Q: What does r2SCAN meta-GGA give for tetragonal MgBeSe2 [I-42d, tetragonal] (600 K)?
A: The phononic part of the thermal conductivity for heat flow along the crystallographic a axis is 8.9 W/m·K, the lattice thermal conductivity along the b axis is 8.9 W/m·K and the lattice thermal conductivity κl in the c direction is 7.8 W/m·K.

Task: estimate the r2SCAN meta-GGA result for trigonal Ce2N2Se [P-3m1, trigonal] (300 K).
Answer: phonon thermal conductivity (κph) 13 W/m·K, monoisotopic lattice thermal conductivity 13 W/m·K, phonon thermal conductivity for a grain size of 100 nm 7.7 W/m·K, thermal diffusivity α (lattice only) 6.5 mm²/s, CV 1.93 MJ/(m³ K) and anharmonic linewidth/frequency (heat-capacity-weighted, %) 1.3

Task: estimate the r2SCAN meta-GGA result for PbAs2O6 [P-31m] (at 600 K).
Answer: phonon thermal conductivity (κph) 4.1 W/m·K, monoisotopic lattice thermal conductivity 4.1 W/m·K, phonon thermal conductivity for a grain size of 100 nm 3.5 W/m·K, thermal diffusivity α (lattice only) 1.4 mm²/s, CV 2.96 MJ/(m³ K) and anharmonic linewidth/frequency (heat-capacity-weighted, %) 2.9

Task: estimate the r2SCAN meta-GGA result for triclinic Cs2Li2SiO4 [P-1, triclinic] (300 K).
Answer: phononic part of the thermal conductivity for heat flow along the crystallographic a axis 1.4 W/m·K, lattice thermal conductivity along the b axis 1.3 W/m·K and lattice thermal conductivity κl in the c direction 0.84 W/m·K

Task: estimate the r2SCAN meta-GGA result for rhombohedral Ca3UO6 [R-3, rhombohedral] (300 K).
Answer: phononic part of the thermal conductivity for heat flow along the crystallographic a axis 6.3 W/m·K, lattice thermal conductivity along the b axis 6.3 W/m·K and lattice thermal conductivity κl in the c direction 6.0 W/m·K

Task: estimate the r²SCAN+U result for triclinic Fe14O15 [P-1, triclinic] (300 K).
Answer: phonon thermal conductivity (κph) 5.7 W/m·K, monoisotopic lattice thermal conductivity 5.7 W/m·K, phonon thermal conductivity for a grain size of 100 nm 4.0 W/m·K, thermal diffusivity α (lattice only) 1.7 mm²/s, CV 3.32 MJ/(m³ K) and anharmonic linewidth/frequency (heat-capacity-weighted, %) 3.2

Q: What does r2SCAN meta-GGA give for Eu3GaO6 [Cmc21] (at 300 K)?
A: The phonon thermal conductivity (κph) is 5.4 W/m·K, the monoisotopic lattice thermal conductivity is 5.4 W/m·K, the phonon thermal conductivity for a grain size of 100 nm is 3.2 W/m·K, the thermal diffusivity α (lattice only) is 2.2 mm²/s, the CV is 2.41 MJ/(m³ K) and the anharmonic linewidth/frequency (heat-capacity-weighted, %) is 1.8.

Task: estimate the r²SCAN+U result for orthorhombic LiU3O8 [Amm2, orthorhombic] (300 K).
Answer: phonon thermal conductivity (κph) 5.9 W/m·K, monoisotopic lattice thermal conductivity 5.9 W/m·K, phonon thermal conductivity for a grain size of 100 nm 4.3 W/m·K, thermal diffusivity α (lattice only) 2.5 mm²/s, CV 2.37 MJ/(m³ K) and anharmonic linewidth/frequency (heat-capacity-weighted, %) 3.1

Task: estimate the r2SCAN meta-GGA result for Y2O2(SO4) [C2/c] (at 600 K).
Answer: phononic part of the thermal conductivity for heat flow along the crystallographic a axis 1.7 W/m·K, lattice thermal conductivity along the b axis 3.0 W/m·K and lattice thermal conductivity κl in the c direction 2.7 W/m·K

Q: What does r²SCAN+rVV10 give for monoclinic HfS3 [P2_1/m, monoclinic] (300 K)?
A: The phonon thermal conductivity (κph) is 12 W/m·K, the monoisotopic lattice thermal conductivity is 12 W/m·K, the phonon thermal conductivity for a grain size of 100 nm is 6.3 W/m·K, the thermal diffusivity α (lattice only) is 6.9 mm²/s, the CV is 1.80 MJ/(m³ K) and the anharmonic linewidth/frequency (heat-capacity-weighted, %) is 1.3.

Q: What does r²SCAN+rVV10 give for monoclinic Ag2Al2Te3S [C2, monoclinic] (300 K)?
A: The phononic part of the thermal conductivity for heat flow along the crystallographic a axis is 0.99 W/m·K, the lattice thermal conductivity along the b axis is 1.0 W/m·K and the lattice thermal conductivity κl in the c direction is 0.97 W/m·K.

Q: What does r²SCAN+rVV10 give for SrCaZnAs2 [Cmc21] (at 300 K)?
A: The phonon thermal conductivity (κph) is 2.6 W/m·K, the monoisotopic lattice thermal conductivity is 2.7 W/m·K, the phonon thermal conductivity for a grain size of 100 nm is 1.9 W/m·K, the thermal diffusivity α (lattice only) is 1.6 mm²/s, the CV is 1.60 MJ/(m³ K) and the anharmonic linewidth/frequency (heat-capacity-weighted, %) is 1.6.